Computed values

RbKPb2Sb2 (space group P3m1, trigonal) | r2SCAN+rVV10 shifted to the HSE06 gap | RI (long-wavelength limit): 3.46 | ion-clamped dielectric constant: 12.0 | real part of the complex refractive index at 589 nm: 4.03 | Δn (long-wavelength limit): 0.572 | Δn at 589 nm: 1.667 | energy at which direct absorption first reaches 1 per micrometre: 0.82 eV
Mg2Zn3S4Se (space group R3m, rhombohedral) | DFT (PBEsol) (remark: without LO-TO splitting) | maximum zone-center phonon frequency (no LO-TO splitting): 393 cm⁻¹
Ta2Ir2AlSb (space group I-42d, tetragonal) | DFT (r2SCAN) | nearest-neighbour Ta–Ir distance: 2.58 Å | nearest-neighbour Ir–Al distance: 2.62 Å | nearest-neighbour Ir–Sb distance: 2.67 Å
InGaTeO6 (space group P-31c, trigonal), T/K = 600 | DFT (r2SCAN) | wavenumber below which modes carry 50% of the heat in a polycrystal with 100 nm grains: 92 cm⁻¹ | wavenumber below which modes carry 90% of the heat in a polycrystal with 100 nm grains: 242 cm⁻¹
MgHfIr2 (space group Immm, orthorhombic) | r2SCAN+SOC | density of states within about 0.4 eV of the Fermi energy: 0.158 states/eV per atom
K2LiSnF6 (space group R-3m, rhombohedral) | DFT (r2SCAN) | energy separation ΔE to the next valence band: 2.92 eV
Sr3Fe2(SeO3)6 (space group R-3c, rhombohedral), T/K = 600 | r2SCAN+U | median phonon MFP for thermal transport: 19 nm | median phonon group velocity (heat-carrying modes): 2.3 km/s | κ-weighted median phonon relaxation time: 6.6 ps
Cr3SeI4Cl3 (space group P3m1) | the RPA on the spins' coupling (on r2SCAN+U's orbitals) (remark: too small to rank the orders) | RPA energy difference ΔE = E(AFM) − E(FM): 0.0 meV per magnetic atom
L12 TiAl3 | TPSS | heat of formation: -0.4 eV per atom; vs measured: TiAl3 (γ, I4/mmm): formation enthalpy -142.3 kJ/mol, or -0.3687 eV/atom
Y2Pd4InAl (space group P-3m1, trigonal) | DFT (r2SCAN) | absorption cross section per unit volume of a small sphere in water from 400 to 700 nm: 28 μm²/μm³ | absorption cross section per unit volume of a small sphere in water from 700 to 1350 nm: 4.7 μm²/μm³
Rb6ThF12 (space group R-3, rhombohedral) | DFT (r2SCAN) | computed band gap: 0.0 eV
SrMg2InSn (space group I4mm, tetragonal) | DFT (PBEsol) | minimum optical phonon frequency ω_min at the Γ point (imaginary modes negative): 69.55 cm⁻¹
SrMgGe (space group Pnma, orthorhombic), (100) surface plane, outermost layer Sr, subsurface Mg | DFT (r2SCAN) | tensile surface stress τ averaged over in-plane directions: 0.9 N/m
Sc6In2BO (space group Fm-3m, cubic) | DFT (r2SCAN) (remark: metallic, and in good metals electrons carry most of the heat) | Pugh ratio (K/G): 1.26 | longitudinal speed of sound: 6.48 km/s | vt: 4.02 km/s | mean sound speed: 4.43 km/s | Debye temperature: 496 K | κph,min: 1.1 W/mK
ZnH4C4O4 (space group C2/c), holes | r2SCAN + spin-orbit coupling (remark: The holes are so heavy that they may hop rather than move in bands, which the calculation assumes) | maximum PF/τ at 300 K: 8.6 ×10¹⁰ W/(m K² s) | maximum PF/τ at 600 K: 12 ×10¹⁰ W/(m K² s) | maximum PF/τ at 900 K: 13 ×10¹⁰ W/(m K² s)
Hf2ZnN (space group R-3m, rhombohedral) | DFT (r2SCAN) | absorption cross section per unit volume of a small sphere in water from 400 to 700 nm: 17 μm²/μm³ | absorption cross section per unit volume of a small sphere in water from 700 to 1350 nm: 4.6 μm²/μm³